| Crystal | Space group | experiment | Functional | Calculated Eg (G0W0) [eV] |
|---|---|---|---|---|
| cubic Mg2Ge | - | band gap = 0.55 eV (polycrystal, thermal gap, extrapolated to 0 K) | derived from G₀W₀@r²SCAN | 0.76 |
| hexagonal RbAs4O6I | P6/mmm, #191 | - | G₀W₀@r²SCAN | 4.57 |